| crystal | space group | method | cell volume [Å³] | number of atoms in the cell | volume per atom [Å³] |
|---|---|---|---|---|---|
| Ti5Os2O2 | I4/mmm, No. 139 | DFT-r2SCAN | 227.7 | 18 | 12.65 |